DFT results

Compound, Symmetry, Case, expt., Functional, Remark, Result
scheelite-type hafnium silicate, I4_1/a, +2.4% biaxial strain in the (110) plane, unstrained HfSiO4 (phase not stated): electronic permittivity 3.8, DFT-PBEsol, -, lowest zone-centre optic mode frequency (negative when imaginary) 131.8 cm^-1; average electronic part of the relative permittivity 4.386; orientationally averaged refractive index in the long-wavelength limit 2.094
InGa2Al2P5, I-4m2, -, -, PET-OMat-S (machine-learned potential), -, lowest zone-centre optic mode frequency (negative when imaginary) 65.73 cm^-1; Tr(κ_L)/3 at room temperature 28.37 W m-1 K-1; κ_ph(300 K) perpendicular to the c axis 34.56 W m-1 K-1; average lattice thermal conductivity of the isotopically pure crystal at room temperature 28.96 W m-1 K-1
Co2NiSi3P6, C2, +1.2% biaxial strain in the (010) plane, -, SevenNet-0 (machine-learned potential), doubtful: it relaxed to a cell whose proportions differ from the given one's by over 8%, lowest zone-centre optic mode frequency (negative when imaginary) 35.85 cm^-1
Sc2PBi, P6_3/mmc, at 2 GPa, -, DFT (LDA), -, lowest zone-centre optic mode frequency (negative when imaginary) 57.29 cm^-1
V4CrFe, P4/mmm, -1% biaxial strain in the (001) plane, -, DFT-PBEsol, -, lowest zone-centre optic mode frequency (negative when imaginary) 122.8 cm^-1
Ni3N, P6322, -, -, AM05, -, lowest zone-centre optic mode frequency (negative when imaginary) 135.0 cm^-1
AuInS2, I-42d, -, -, DFT-PBEsol, -, lowest zone-centre optic mode frequency (negative when imaginary) -26.92 cm^-1
CoGe2, Cmce, +1.8% shear strain between [001] and [100], -, DFT-PBEsol, -, lowest zone-centre optic mode frequency (negative when imaginary) 112.3 cm^-1
Na4H2O2BrCl, Pm, -, -, hybrid DFT (HSE06), -, lowest zone-centre optic mode frequency (negative when imaginary) 64.96 cm^-1
WC-type zirconium monosulfide, P-6m2, "+2% biaxial strain in the (10-10) plane, other dimensions held", -, DFT (r2SCAN), -, lowest zone-centre optic mode frequency (negative when imaginary) 273.3 cm^-1
BAl3P3As, Pmm2, -, -, DFT (r2SCAN), -, lowest zone-centre optic mode frequency (negative when imaginary) 94.65 cm^-1; Tr(κ_L)/3 at room temperature 27.18 W m-1 K-1; average lattice thermal conductivity of the isotopically pure crystal at room temperature 27.27 W m-1 K-1
ZnLa3O, Pm-3m, on the lattice of MgLa3O, -, hybrid DFT (HSE06), -, lowest zone-centre optic mode frequency (negative when imaginary) 64.20 cm^-1
Zr3STe5, P3m1, -, -, r2SCAN+rVV10, -, lowest zone-centre optic mode frequency (negative when imaginary) 19.97 cm^-1
Ga2Se2Te, I4_1md, "+4.5% biaxial strain in the (100) plane, other dimensions held", -, DFT (r2SCAN), -, lowest zone-centre optic mode frequency (negative when imaginary) 37.70 cm^-1; average electronic part of the relative permittivity 5.869; orientationally averaged refractive index in the long-wavelength limit 2.423
PbTi2O5, Pmmn, at 4.5 GPa, -, DFT (r2SCAN), -, lowest zone-centre optic mode frequency (negative when imaginary) 32.35 cm^-1; average electronic part of the relative permittivity 5.815; orientationally averaged refractive index in the long-wavelength limit 2.411
Pb2ScNbO6, R-3, -, -, DFT-PBEsol, -, lowest zone-centre optic mode frequency (negative when imaginary) -72.20 cm^-1; average electronic part of the relative permittivity 7.080; orientationally averaged refractive index in the long-wavelength limit 2.661; signed birefringence (n_ε − n_ω) -0.022